DFT results

When NiPtAg2Co4 (P4/mmm) is calculated with DFT (PBEsol), the cell volume V is 204.0 Å³ and the number of atoms in the cell is 16.